[r²SCAN and r²SCAN+rVV10] ordered AgGaTe1.5Se0.5 [C2] (remark: signs depend on the cell's orientation): linear electrooptic coefficient r32 (electronic only) = -4.79 pm/V, linear electrooptic coefficient r43 (electronic only) = -4.83 pm/V, linear electrooptic coefficient r12 (electronic only) = 4.12 pm/V, linear electrooptic coefficient r63 (electronic only) = -3.91 pm/V, linear electrooptic coefficient r61 (electronic only) = 4.16 pm/V, linear electrooptic coefficient r52 (electronic only) = -3.90 pm/V
[r2SCAN] AcScHfO5 [Fdd2]: computed band gap = 4.4 eV
[HSE06] CaYAgS3 [C2/m]: computed maximum bandgap in the neighbourhood of the Fermi energy = 1.610 eV, computed gap between the highest occupied and lowest unoccupied levels = 1.610 eV
[a learned potential] non-crystalline Si-Ta-O-N (cation ratio Si:Ta = 71:29, N/(N+O) = 0.23): density ρ = 4.015 g/cm^3, number density = 69.076 atoms/nm³, average coordination number of the cations = 4.305
[r2SCAN] Sc7Zr3 [C2/m]: enthalpy of formation = 0.1 eV/atom
[r2SCAN] Sc2InS [R3m]: intraband plasma frequency Ω_p = 3.5 eV, r.m.s. band velocity at the Fermi level = 0.46 ×10⁶ m/s, Allen–Dynes logarithmically averaged phonon energy = 13 meV, ħω̄_2 = 20 meV, product λ⟨ω²⟩ of electron-phonon coupling strength and mean-square phonon energy = 120 meV², phonon energy ħω where cumulative λ(ω) reaches λ/2 = 14 meV
[r2SCAN] Np2Ni2In [P4/mbm]: mean Bader basin volume V_Bader of Np = 21.4 Å3, mean Bader basin volume V_Bader of Ni = 16.6 Å3, mean Bader basin volume V_Bader of In = 23.6 Å3
[r2SCAN] HfRh3/diamond(001): interface energy per unit area = 3.97 J/m^2
[r2SCAN] La6RhGe2 [P-62m]: K_0 = 54 GPa
[r²SCAN+rVV10] CaPb4S5 [Immm]: distance to the convex hull = 10 meV per atom, cohesive energy = 4.02 eV/atom, density ρ = 6.67 g/cm^3, formation energy with SOC = -0.926 eV/atom
[r2SCAN] Ba2ZrSnO6 [Fm-3m]: atomic volume = 14 Å³ per atom
[a photovoltaic cell's simulation (drift-diffusion from r²SCAN+rVV10 and HSE06, with an input set by hand)] Ga2AlTe3 [C2/m], light: 638, lifetime: 1, gap: HSE06, bands: semilocal, shift: -0.16 (remark: with an input set by hand): PCE under a 638 nm laser = 37.91 %, open-circuit voltage (V_OC) at a laser wavelength of 638 nm = 1.17 V, I_sc per watt of incident laser power at 638 nm = 416 mA/W, fill factor under 638 nm laser illumination = 78 %
[r²SCAN+rVV10] ZrV2Te6 [C2/m]: volume scaling exponent of the magnetic moment = 0.39, incompressibility K = 30.0 GPa
[r²SCAN+rVV10] Fm-3m Au(111) on Fm-3m BaF2(111): shortest interfacial contact distance = 2.59 Å, interface dipole potential step ΔV = 0.765 eV
[r²SCAN+rVV10] Zn0.244Ge0.756Te [R3m], configurationally random alloy (remark: The semilocal gap was 0.06 eV narrower at other k-points than at the end members' valleys, so the gap is too wide by about that): atomic volume = 27 Å³ per atom
[r2SCAN] ordered Sc0.5In0.5N [R3m], -1% biaxial strain in the (0001) plane: lowest Γ-point phonon frequency excluding acoustic modes (imaginary reported as negative) = 104.3 cm^-1, direction-averaged lattice contribution to the thermal conductivity at 300 K = 67.55 W/(m·K), lattice thermal conductivity perpendicular to the c axis at 300 K = 80.33 W/(m·K), c-axis lattice thermal conductivity at 300 K = 41.99 W/(m·K), average lattice thermal conductivity of the isotopically pure crystal at 300 K = 67.91 W/(m·K)
[r2SCAN] Sr2YPt9 [R-3m]: first-neighbor distance r(Pt–Pt) = 2.69 Å, first-neighbor distance r(Y–Pt) = 3.12 Å, first-neighbor distance r(Sr–Pt) = 3.14 Å
[r2SCAN] K2Ir(IO3)6 [R-3], 193Ir Mössbauer spectrum: Ir isomer shift relative to Ir metal = -1.10 mm/s
[r²SCAN+rVV10] C14H16CoO9 [P-1]: average Co Bader charge = 1.46 e, average H Bader charge = 0.28 e, average C Bader charge = 0.38 e, average O Bader charge = -1.24 e
[r2SCAN] ZrRhPdCo [Pmmm]: density ρ = 9.898 g/cm^3, average nearest-neighbour interatomic distance = 2.752 Å, a = 3.799 Å, b = 3.982 Å, lattice parameter c = 3.987 Å, average of the 12 shortest interatomic distances from the Co site = 2.774 Å
[r2SCAN] Cu3VSe4 [P-43m]: density ρ = 5.32 g/cm^3, formation energy with respect to competing phases = -124 meV per atom, cohesive energy = 3.88 eV/atom
[r²SCAN with HSE06 band edges] Y3CuSiS7 [P63], Si monovacancy (VSi), in the growth that favours it most (remark: further charges may be stable): defect formation energy at the valence band maximum (q = +2) = 0.43 eV, defect formation energy at the valence band maximum (q = +1) = 1.33 eV, defect formation energy at the valence band maximum (q = 0) = 2.33 eV, defect formation energy at the valence band maximum (q = -1) = 4.13 eV, defect formation energy at the valence band maximum (q = -2) = 4.99 eV, defect formation energy at the valence band maximum (q = -3) = 7.08 eV
[r2SCAN] Sm2Ru2O7 pyrochlore: Curie–Weiss temperature excluding 4f moments = -490 K
[r2SCAN] HfZr2RhAu2Al3 [Amm2]: second-order elastic constant C11 = 220 GPa, second-order elastic constant C12 = 125 GPa, second-order elastic constant C13 = 120 GPa, second-order elastic constant C22 = 232 GPa, second-order elastic constant C23 = 99.7 GPa, second-order elastic constant C33 = 233 GPa